Computed values

1. MgCd7Te8 in F-43m: r²SCAN Frohlich mass (hole) 0.59 m_e, Frohlich mass (electron) 0.11 m_e
2. AgAuP3 in C2/m: r²SCAN (remark: By 300 K the gap moves by over half of itself, which is too much for a theory of second order) Frohlich mass (hole) 0.40 m_e, Frohlich mass (electron) 0.35 m_e